Calculated properties

tetragonal Sc₃SiN in P4/mbm, no. 127, (110) surface
functional: r²SCAN
surface energy: 1.32 J/m²